DFT results

| Crystal | Symmetry | System | Theory | Remark | Result |
|---|---|---|---|---|---|
| NaAg3F4 | Pmmn | - | DFT (r2SCAN) | - | electron effective mass 0.57 m₀ |
| MgTaAu6 | P4/mmm | - | SevenNet-0 (machine-learned potential) | - | elastic stiffness c44 16.38 GPa; ν_VRH 0.436 |
| Cd3MnI8 | R-3m | - | r2SCAN+U+rVV10 | - | atomic volume 35.5 A^3/atom |
| PdSn3 on InP(001) | - | - | r2SCAN with HSE06 band edges | this method failed its lab check | ΦBn 0.43 eV; ΦBp 0.91 eV |
| Rb2UBr4F2 | C2/m | - | r2SCAN+U | - | magnetic moment 0.22 μ_B/atom |
| CePtSn | Pnma | - | DFT (r2SCAN) | - | modulus of rigidity (G) 39.2 GPa; elastic modulus 104 GPa; lateral contraction ratio ν 0.33; ρ 10.8 g/cm^3; inverse volume compressibility 98.8 GPa; Ranganathan–Ostoja-Starzewski anisotropy index 0.22 |
| Cu3BSe4 | I-42m | - | DFT (r2SCAN) | - | formation enthalpy -0.22 eV per atom |
| Mg13Cd4In2Te18 | Pmm2 | - | DFT (r2SCAN) | - | calculated VBM–CBM gap 0.95 eV |
| Nb6Mo3Ru | P21/m | Mössbauer signal from 99Ru nuclei | DFT (r2SCAN) | - | δ(Ru) relative to metallic Ru 0.06 mm/s; Ru quadrupole coupling constant -0.09 mm/s; principal EFG component Vzz at the Ru site -1.13 ×10²¹ V/m²; EFG asymmetry (Ru) 0.50 |
| HgZn3Se4 | P-43m | - | r2SCAN+rVV10 | - | atomic volume 23.9 A^3/atom |
| Cu3FeS4 | I-42m | - | DFT (r2SCAN) | - | magnetic moment 0.38 μ_B/atom |
| KFeSi4O10 | P21212 | element: O | r2SCAN+U | - | surface oxygen vacancy formation energy 5.23 eV |
| In2AlPAs2 | P-3m1 | neutral interstitial phosphorus, 24-atom supercell, referenced to the pure elements | hybrid DFT (HSE06) | doubtful: it includes the strain energy of another functional's geometry | E_form 0.12 eV |
| Cd2SnGeP4 | I-4 | - | DFT (r2SCAN) | - | second-order elastic constant C11 102 GPa; second-order elastic constant C12 52.0 GPa; second-order elastic constant C13 55.0 GPa; second-order elastic constant C33 95.1 GPa; second-order elastic constant C44 47.2 GPa; second-order elastic constant C66 45.3 GPa |
| KRuO3 | Pm-3m | - | SevenNet-l3i5 (machine-learned potential) | - | atomic volume 12.2 A^3/atom |
| Li3Tl3HgBr8 | R-3m | - | r2SCAN+rVV10 shifted to the HSE06 gap | - | static refractive index n(0) 2.07; optical dielectric constant 4.30; n at 589 nm 2.16; zero-frequency electronic birefringence Δn(0) 0.081; birefringence value (Δn) at λ = 589 nm 0.091; direct absorption onset at α = 1 μm⁻¹ 3.38 eV |